First-principles data

| Formula | Symmetry | Functional | Result |
|---|---|---|---|
| CuAu-type GaInP2 | - | SevenNet-l3i5 (machine-learned potential) | unit-cell volume (4 atoms) 94.15 Å³ |
| In2B2P3As | R3m | DFT-r2SCAN | unit-cell volume (hexagonal axes) 450.4 Å³; number of atoms in the cell 24; volume per atom 18.77 Å³ |
| In2AsSb | #156 | DFT-PBE | unit-cell volume (4 atoms) 132.1 Å³ |
| Ga5N2P3 | Imm2 | DFT-PBEsol | unit-cell volume (Z = 2) 323.4 Å³; volume per atom 16.17 Å³ |
| HgRbCsCl4 | #40 | r2SCAN+rVV10 | unit-cell volume (Z = 4) 948.6 Å³ |
| BiLa2Mg2SbO | #63 | MACE-MPA-0 (machine-learned potential) | unit-cell volume 682.2 Å³; number of formula units Z 4 |
| B6TeO12 | #148 | DFT-r2SCAN | unit-cell volume (hexagonal axes, 57 atoms) 803.1 Å³ |
| LiKRb2Br4 | #74 | r2SCAN+rVV10 | unit-cell volume 1078 Å³; number of atoms in the cell 32; volume per atom 33.68 Å³ |
| Sn3Ba8GeP8 | #1 | PET-OMat-S (machine-learned potential) | unit-cell volume (20 atoms) 643.4 Å³ |
| AgInVF6 | F-43m | PET-OMat-S (machine-learned potential) | unit-cell volume 654.2 Å³; number of formula units Z 4 |
| Sn2CuNi8Pt | #156 | DFT-r2SCAN | unit-cell volume 149.3 Å³; number of atoms in the cell 12 |
| KRbBr2 | #123 | PBE+D4 | unit-cell volume 157.5 Å³; number of formula units Z 1 |